Simulation summary

| Formula | Symmetry | System | Functional | Remark | ε(0) | measured |
|---|---|---|---|---|---|---|
| HfSnF6 | Fm-3m | - | r²SCAN | has imaginary modes | 13 | - |
| Lu(SeO3)Cl | #62 | - | r²SCAN | - | 8 | - |
| Tm2Si2O7 | C2/m | - | r²SCAN | - | 8 | - |
| K2Pb2Ge2O7 | #147 | - | r²SCAN | - | 11 | - |
| In2TiO5 (indium titanate) | #63 | - | r²SCAN | - | 21 | - |
| Fe3Al2Si3 | #2 | - | r²SCAN | - | 44 | - |
| ScF3 (scandium fluoride) | #221 | - | LDA | - | 8 | - |
| CdZn2Se3 | #44 | at 1 GPa | r²SCAN | - | 10 | - |
| ZnSnF4 | P-1 | - | r²SCAN | - | 30 | - |
| BaY2S4 | #63 | - | r2SCAN and r2SCAN+rVV10 | - | 15 | - |
| Na5NbO5 | #15 | - | r²SCAN | - | 8 | - |
| SiO2 (silica) | #20 | - | r2SCAN+D4 | - | 4 | SiO2 (phase not stated): static permittivity = 3.9 |
| CuSbS3 | #148 | - | r2SCAN and r2SCAN+rVV10 | - | 16 | - |